First-principles data

Q: What does r²SCAN+rVV10 give for a neutral vacancy on the oxygen sublattice (V_O) in K2Pb2O3 (space group I213, no. 199)?
A: The M_tot(with vacancy) − M_tot(pristine) is 0.00 μ_B.

Q: What does r²SCAN+U give for CaCo(SO4)2 (space group C2/m, no. 12)?
A: The E_hull is 17 meV/atom and the ρ is 3.26 g/cm3.

Q: What does r²SCAN with HSE06 band edges give for Nd on Sn's site in TiSn7O16 (space group Immm) (site 4i at 0 0 0.25, in the growth that favours it most) (remark: further charges may be stable)?
A: The formation energy in the +1 charge state with the Fermi level at the valence band maximum is 3.78 eV, the formation energy in the 0 charge state with the Fermi level at the valence band maximum is 3.55 eV and the formation energy in the -1 charge state with the Fermi level at the valence band maximum is 4.31 eV.

Q: What does SevenNet-0+D3(BJ) (machine-learned potential) give for Sr2PbZr3F18 (space group Immm, no. 71)?
A: The maximum phonon frequency at Γ (simulation cell) is 612.7 cm-1 and the mixing energy relative to SrZrF6 and PbZrF6 in the Fm-3m structure is 0.565 meV/atom.

Task: estimate the r²SCAN+rVV10 result for C7H7ClN2 (space group P-1).
Answer: conduction-band effective mass 2.60 m₀

Task: estimate the a dielectric-dependent hybrid+SOC result for β-Ga2O3/β-Al0.75In0.25GaO3 on β-Al0.75In0.25GaO3(−201) (remark: this method failed a lab check: barrier for holes).
Answer: hole barrier from β-Ga2O3 into β-Al0.75In0.25GaO3 -0.069 eV

Task: estimate the r²SCAN+rVV10, with independent particles result for In8SbAs7 (space group F-43m).
Answer: film extinction coefficient at 365 nm 1.39 and thin-film refractive index (n) at λ = 365 nm 3.42

Task: estimate the HSE06+BSE result for Ba2GaTaO6 (space group Fm-3m, no. 225).
Answer: Eb (lowest direct exciton) 0.819 eV and refractive index at 589 nm including excitonic effects 2.240